Simulation summary

HSE06 fit to orders, Monte Carlo gives Fe2TcO5 [C2/c, monoclinic] (remark: classical, and 834 K with the quantum factor) a Néel temperature from HSE06 energy mapping of 556 K.